Computed values

Q: What does OFR2 give for NiCu2Zn intermetallic in P4/mmm, tetragonal?
A: The calculated density is 9.19 g/cc and the D(EF) is 0.25 per eV per atom.

Task: estimate the r2SCAN result for ordered Ge0.9375Si0.0625 in F-43m, cubic.
Answer: calculated density 5.13 g/cc, ΔE vs. competing phases 3 meV atom⁻¹ and atomization energy per atom 3.93 eV/atom

Task: estimate the r2SCAN result for AlNb3O6 in R-3c.
Answer: calculated density 6.09 g/cc, ΔE vs. competing phases 52 meV atom⁻¹ and atomization energy per atom 6.71 eV/atom

Q: What does r²SCAN+rVV10 give for amorphous Ge44Se32As24 (remark: a learned potential made the glass)?
A: The mass density (ρ) is 4.851 g/cc, the modulus of elasticity is 38.5 GPa, the mean coordination number (MCN) is 3.14, the average nearest-neighbor bond length is 2.463 Å and the energy of formation ΔEf is -0.0348 eV/atom.

Task: estimate the r2SCAN result for CuNb2O6 (copper niobium oxide) in C2, monoclinic.
Answer: calculated density 5.75 g/cc
When CuNb2O6 (phase not stated) is measured, the density is 5.6 g/cm³.

Q: What does r2SCAN give for Y2CoVN4 (yttrium cobalt vanadium nitride) in P21/c, monoclinic (spin-unpolarized)?
A: The calculated density is 6.26 g/cc and the atomization energy per atom is 5.85 eV/atom.

Task: estimate the r2SCAN result for Co79B8Zr8Si5 glass (remark: a learned potential made the glass).
Answer: mass density (ρ) 8.191 g/cc and energy of formation ΔEf -0.029 eV/atom

Task: estimate the r2SCAN result for CsSnBi intermetallic in Cmc21, orthorhombic.
Answer: calculated density 6.16 g/cc, ΔE vs. competing phases -10 meV atom⁻¹ and atomization energy per atom 2.46 eV/atom